First-principles data

crystal; symmetry; theory; result
Co4Si; #87; PET-OMat-S (machine-learned potential); cell volume V (10 atoms) 106.6 Å³
NiPt5Fe2; I4/mmm; HSEsol; cell volume V (Z = 2) 223.1 Å³
B7N2P3As2; #160; GFN1-xTB (tight binding); cell volume V (hexagonal axes, Z = 3) 446.8 Å³
NiPbC; #216; BLYP; cell volume V (12 atoms) 209.1 Å³
NaLaVO4; #107; PBE; "cell volume V 176.9 Å³; number of formula units Z 2"
PbSi3C4; #38; GFN1-xTB (tight binding); "cell volume V 200.2 Å³; number of formula units Z 2; volume per atom 12.51 Å³"
CsMgAgO2; #67; r2SCAN; cell volume V (Z = 4) 386.2 Å³
TmYO2(OH)2; #6; r2SCAN; cell volume V (Z = 1) 85.60 Å³
In2Cu; #139; PBE+D3(BJ); cell volume V (Z = 2) 120.7 Å³
Sn2Ge3SeTe4; #160; r2SCAN; "cell volume V (hexagonal axes) 871.6 Å³; number of formula units Z 3"
ZrAgIn2; #123; r2SCAN; "cell volume V 83.06 Å³; number of atoms in the cell 4"
VAu2; #63; LDA; "cell volume V 182.3 Å³; number of atoms in the cell 12"
InB3N3P; #160; r2SCAN; "cell volume V (hexagonal axes, Z = 3) 231.6 Å³; volume per atom 9.649 Å³"
CdInAsS; #156; r2SCAN; cell volume V (Z = 1) 108.2 Å³
D023 zirconium trialuminide; -; r2SCAN; "cell volume V 275.7 Å³; number of atoms in the cell 16; volume per atom 17.23 Å³"
SrZr(BO3)2; R-3; r2SCAN; cell volume V (hexagonal axes, Z = 3) 367.5 Å³